Calculated properties

Mg2Ni2Al (Immm) / r²SCAN / formation energy: -0.27 eV/atom
hexagonal BeMoN$_{2}$ (P6$_{3}$mc, hexagonal) / r²SCAN / formation energy: -0.86 eV/atom